Zn4PdHf5 in P4/mmm / r2SCAN / resistivity times mean free path along worst axis 73.2 ×10⁻¹⁶ Ω m²
Na2SiO3 in Cmc2_1, n-type carriers / r2SCAN+SOC / Seebeck coefficient at 300 K (doping 1e+18 per cm³) -398 μV/K / Seebeck coefficient at 300 K (doping 1e+19 per cm³) -208 μV/K / Seebeck coefficient at 300 K (doping 1e+20 per cm³) -66 μV/K
CuRbO in R-3c / r2SCAN+U / bulk modulus 23 GPa
Rh2CaGe2 in I4/mmm / r2SCAN+SOC (remark: The undoped crystal's own electrons and holes change the coefficient by 10 μV/K or more up to 10²¹ per cm³ at 300 K, up to 10²¹ at 600 K and up to 10²¹ at 900 K, and the second set's often at heavier doping and lower temperature too. Those values hang on the overlap, and on giving electrons and holes the same relaxation time. HSE06 gives these bands no gap) / undoped Seebeck coefficient (300 K) 0 μV/K / undoped Seebeck coefficient (600 K) 1 μV/K / undoped Seebeck coefficient (900 K) 1 μV/K
KCrH2F6 in C2/c / r2SCAN+U / magnetisation 0.27 T
MoBi2O6 in Aea2, germanium replacing bismuth (Ge_Bi) / the study of a defect in HSE06 (with r2SCAN's lattice and size correction) / defect's donor level by HSE06, below the conduction-band bottom 0.98 eV / defect's acceptor level by HSE06, above the valence-band top 2.41 eV / defect's deepest level by HSE06, from the nearer band edge 0.98 eV
Rh2CoMn in P4/mmm / r2SCAN / mean interband ε2 from 800 to 2500 nm 31
FeGeO3 clinopyroxene / r2SCAN+U / mean phonon frequency (Fe) 201 cm-1 / mean phonon frequency (Ge) 295 cm-1 / mean phonon frequency (O) 467 cm-1
SnInRhBa in R3m / r2SCAN / states at the Fermi level per eV per atom of its element (Ba 5d) 0.50 / states at the Fermi level per eV per atom of its element (Rh 4d) 0.69 / states at the Fermi level per eV per atom of its element (In 5s) 0.048 / states at the Fermi level per eV per atom of its element (In 5p) 0.51 / states at the Fermi level per eV per atom of its element (Sn 5s) 0.049 / states at the Fermi level per eV per atom of its element (Sn 5p) 0.48
Al3Au5La2 in Ibam / r2SCAN / electrons per atom (filled shells, La 5d) 2.1 / band centre from the Fermi level (filled shells, La 5d) -2.54 eV / electrons per atom (filled shells, La 4f) 0.2 / band centre from the Fermi level (filled shells, La 4f) -2.14 eV / electrons per atom (filled shells, Au 5d) 9.6 / band centre from the Fermi level (filled shells, Au 5d) -5.13 eV
RhCoSb6 in C2/m / r2SCAN / nearest neighbours (Co–Sb) 2.53 Å / nearest neighbours (Rh–Sb) 2.60 Å
Zn3Ca in Cmcm / r2SCAN / volume 18.7 Å³ per atom